Calculated properties

Within HSE, Ba2LaSbO6 (C2/m) is found to have a computed band gap of 5.80 eV.

Within HSE, Ba3SnO (Imma) is found to have a computed band gap of 0.00 eV.

the In2Ge2O7 (010) (C2/m)/SnO2 (110) (P42/mnm) interface was studied in r2SCAN+rVV10, where its W_sep equals 1.10 J m-2, its minimum atom–atom distance between film and substrate equals 2.03 Å and its interfacial dipole equals -0.623 eV.

Ti4Mn3Ga (Pmmm) was studied in r²SCAN, where its average Bader volume of Ti equals 11.0 Å³, its average Bader volume of Mn equals 17.5 Å³ and its average Bader volume of Ga equals 19.4 Å³.

AgAl3Bi2Se2 (P-4m2) (pressure: 3 GPa) was studied in HSE, where its volumetric change equals -5.322 %.

Sr2Sn (Pnma) (at 300 K) was studied in r²SCAN, where its lattice thermal conductivity along the a axis within a single 100 nm grain equals 0.86 W/(m K), its κL ∥ b (within one 100 nm grain) equals 0.88 W/(m K) and its phonon thermal conductivity in the c direction inside one 100 nm grain equals 0.85 W/(m K).

Within r²SCAN, Cd2Pb2PSb3 (C2) is found to have a mean interatomic distance between lead and its 4 nearest neighbouring atoms of 2.855 Å.

HgTlAlSeTe3 (P1) was studied in r2SCAN+D3(BJ)-ATM, where its E_form equals -0.36 eV atom⁻¹.